With an index that was given by hand, we obtain for TaNb2In (Cmmm) (gap: HSE06) (remark: with an index that was given by hand) a mask-induced best-focus difference between two pitches of 11.4 nm, a thickness giving an optical density (OD) of 3 at a wavelength of 193 nm of 32 nm, a photomask dense-line image contrast of 97.0 %, a film n at 193 nm of 5.20 and an imaginary refractive index k of the film at 193 nm of 2.85.
With Meep, on r2SCAN, we obtain for Sn4Zr3Sb2 (C2, no. 5) (gap: HSE06) a mask-induced best-focus difference between two pitches of 13.1 nm and a photomask dense-line image contrast of 90.9 %.